According to DFT (r2SCAN), AsLa$_4$Sb$_3$Sc$_4$ in Amm2 has a unit cell volume (24 atoms) of 635.2 Å³ and a volume per atom of 26.47 Å³.

According to DFT (PBEsol), B8 AlAs has a unit cell volume (Z = 2) of 71.98 Å³ and a volume per atom of 18.00 Å³.

According to r²SCAN+D3(BJ), C$_6$H$_9$N$_3$S$_2$ in P2$_1$ has a unit cell volume (Z = 2) of 451.6 Å³.

According to DFT (PBEsol), Hf$_3$MoN$_6$Ti$_2$ in Pm has a unit cell volume of 125.4 Å³, a number of atoms in the cell of 12 and a volume per atom of 10.45 Å³.

According to DFT (r2SCAN), calcite-type BO$_3$Sc has a unit cell volume (hexagonal axes) of 300.6 Å³ and a number of formula units Z of 6.

According to DFT (PBEsol), NbO$_4$Sb in Cmc2$_1$ has a unit cell volume of 329.5 Å³ and a number of formula units Z of 4.

According to PET-OMAD-S (machine-learned potential), wulfenite (MoO$_4$Pb) has a unit cell volume of 353.5 Å³ and a number of formula units Z of 4.

According to GFN1-xTB (tight binding), AsGa$_4$P$_3$ in R$\bar{3}$m has a unit cell volume (hexagonal axes) of 451.6 Å³, a number of atoms in the cell of 24 and a volume per atom of 18.82 Å³.

At the DFT (PBEsol) level, MgO$_2$Zn in Pmmm shows a unit cell volume of 114.6 Å³ and a number of formula units Z of 3.

At the DFT (PBEsol) level, Hf2NbIn in P4/mmm shows a unit cell volume of 80.96 Å³ and a number of formula units Z of 1.

At the r²SCAN+rVV10 level, Mn$_2$Se$_4$Sn in Cmmm shows a unit cell volume (14 atoms) of 316.7 Å³ and a volume per atom of 22.62 Å³.

According to DFT (r2SCAN), Al$_4$As$_4$CdMn$_5$Se$_6$ in Pm has a unit cell volume of 487.0 Å³ and a number of atoms in the cell of 20.

According to rVV10, TaMnNi6 in P4/mmm has a unit cell volume of 96.60 Å³, a number of atoms in the cell of 8 and a volume per atom of 12.08 Å³.

At the vdW-DF-C09 level, AlCuTiZn in Pmmm shows a unit cell volume of 56.15 Å³, a number of formula units Z of 1 and a volume per atom of 14.04 Å³.

According to DFT (PBE), YCo3Ga2 in P6/mmm has a unit cell volume of 267.8 Å³ and a number of atoms in the cell of 18.

According to r²SCANh, B$_2$Be$_{19}$C$_9$ in P6$_3$mc has a unit cell volume (60 atoms) of 405.0 Å³ and a volume per atom of 6.750 Å³.

At the DFT (r2SCAN) level, Al$_6$Ge$_5$ in R$\bar{3}$c shows a unit cell volume (hexagonal axes) of 1323 Å³ and a number of atoms in the cell of 66.

At the mBEEF level, LaNiO6I in P312 shows a unit cell volume of 121.0 Å³ and a number of atoms in the cell of 9.

According to MACE-MPA-0 (machine-learned potential), Ni$_3$Sn$_4$ in P$\bar{1}$ has a unit cell volume (7 atoms) of 128.1 Å³ and a volume per atom of 18.31 Å³.

According to PET-MAD-S 1.6 (machine-learned potential), Cd$_3$Mg$_2$STe$_4$ in R3m has a unit cell volume (hexagonal axes) of 969.2 Å³ and a number of atoms in the cell of 30.

According to DFT (r2SCAN), AuK$_5$O$_2$S in P4/mmm has a unit cell volume of 247.1 Å³ and a number of atoms in the cell of 9.

According to DFT (r2SCAN), AsPbSbZn in Cc has a unit cell volume of 475.0 Å³ and a number of formula units Z of 4.

According to PET-OMat-S (machine-learned potential), CrMoNi$_{10}$ in I4/mmm has a unit cell volume (Z = 2) of 269.1 Å³ and a volume per atom of 11.21 Å³.

At the r²SCAN+rVV10 level, NH4HCO2 in Pc shows a unit cell volume of 150.3 Å³ and a number of atoms in the cell of 18.